At the SevenNet-0 (machine-learned potential) level, TaNbW2 (P2/m) shows a cell volume of 68.51 Å³, a number of formula units Z of 1 and a volume per atom of 17.13 Å³.

At the N12 level, Ta2Mo intermetallic (P4/mmm) shows a cell volume of 100.9 Å³, a number of atoms in the cell of 6 and a volume per atom of 16.82 Å³.

According to r²SCAN+U, SrNi2V2O8 (strontium nickel vanadium oxide) (I4_1cd) has a cell volume of 1237 Å³ and a number of formula units Z of 8.

At the PBEsol level, Mg2ZrTi intermetallic (P4mm) shows a cell volume of 83.05 Å³ and a number of atoms in the cell of 4.

According to r2SCAN, CdSiAsP (I2_12_12_1) has a cell volume (Z = 4) of 360.0 Å³.

According to MACE-MPA-0 (machine-learned potential), HfCo2In intermetallic (Immm) has a cell volume of 120.6 Å³ and a number of atoms in the cell of 8.

According to r2SCAN, CaNbGe (I4/mmm) has a cell volume (12 atoms) of 263.0 Å³.

At the LDA level, kesterite CZGeSe shows a cell volume of 331.7 Å³, a number of atoms in the cell of 16 and a volume per atom of 20.73 Å³.

At the CHGNet 0.3.0 (machine-learned potential) level, FeB-type titanium monosilicide shows a cell volume of 118.4 Å³ and a number of atoms in the cell of 8.

According to r2SCAN, Li2SrBr4 (lithium strontium bromide) (Pnma) has a cell volume of 717.9 Å³ and a number of atoms in the cell of 28.

At the HSE06 level, magnesium metaphosphate (C2/c) shows a cell volume (Z = 4) of 410.0 Å³.

According to HSE06, Ba2Ir2AlIn7 intermetallic (P2/m) has a cell volume of 297.6 Å³ and a number of formula units Z of 1.

According to r2SCAN, Na2SrCdSb2 (sodium strontium cadmium antimonide) (Pmc2_1) has a cell volume (Z = 2) of 354.8 Å³.

According to PBEsol, manganese aluminium boride MAB phase (Cmmm) has a cell volume of 88.31 Å³ and a number of atoms in the cell of 10.

According to r²SCAN+rVV10, La3AlO (Pm-3m) has a cell volume of 126.4 Å³, a number of atoms in the cell of 5 and a volume per atom of 25.28 Å³.

At the r2SCAN level, Zr2FeH5 (zirconium iron hydride) (I4/m) shows a cell volume (Z = 4) of 278.7 Å³.

At the PBE level, VWO5 (vanadium tungsten oxide) (I4mm) shows a cell volume of 234.3 Å³ and a number of formula units Z of 2.

According to r²SCAN+SOC, TaMoN2 (P63/mmc) has a cell volume (Z = 2) of 83.14 Å³.

At the PET-OMat-S (machine-learned potential) level, alpha-elemental tin shows a cell volume of 294.6 Å³ and a number of atoms in the cell of 8.

According to r2SCAN, MnFe2Co3 intermetallic (P4/mmm) has a cell volume (Z = 1) of 69.08 Å³.

At the r2SCAN level, Li6CaSn2Bi intermetallic (Immm) shows a cell volume of 470.4 Å³ and a number of formula units Z of 2.

At the r2SCAN level, YPt6B2 (yttrium platinum boride) (R-3m) shows a cell volume (hexagonal axes, 27 atoms) of 413.4 Å³.

According to PET-OMat-S (machine-learned potential), MgNi2Zn3 intermetallic (P6/mmm) has a cell volume of 87.98 Å³ and a number of formula units Z of 1.

At the r²SCAN+U level, Ac2NiPdO6 (actinium nickel palladium oxide) (C2/m) shows a cell volume (Z = 2) of 255.6 Å³.

At the MEAM (force field) level, rock-salt titanium(IV) carbide shows a cell volume (8 atoms) of 86.35 Å³.

At the PET-OMat-S (machine-learned potential) level, CoSn2 (I4/mcm) shows a cell volume of 223.1 Å³ and a number of atoms in the cell of 12.

According to PBEsol, TaCo intermetallic (Pm-3m) (remark: not the ground state) has a cell volume (2 atoms) of 28.02 Å³.

According to PBEsol, SnSiC2 (P3m1) has a cell volume of 52.17 Å³, a number of formula units Z of 1 and a volume per atom of 13.04 Å³.

At the r2SCAN level, Sr3CePu2N6 (strontium cerium plutonium nitride) (C2/m) shows a cell volume (Z = 2) of 401.8 Å³.

At the PBEsol level, PbSrHf2O6 (P4/mmm) shows a cell volume of 137.7 Å³ and a number of formula units Z of 1.

At the PET-OMat-S (machine-learned potential) level, CuInGeS4 (I-4) shows a cell volume of 322.2 Å³ and a number of formula units Z of 2.

According to r2SCAN, NaBaSr2CuSc2O5Te2 (Cmme) has a cell volume of 1034 Å³ and a number of atoms in the cell of 56.